DFT results

DFT (r2SCAN) run on tetragonal Cu2SrBS4 [I-42m] finished: magnetic polarization J = 0.034 T, spin polarization at EF = -10 %
r²SCAN+rVV10 run on fcc Ag (111) grown on tetragonal Pd4S (100) finished: interfacial work of separation = 2.90 J/m², shortest distance across the interface = 2.72 angstrom, Φ(Ag) − Φ(Pd4S) = -0.300 eV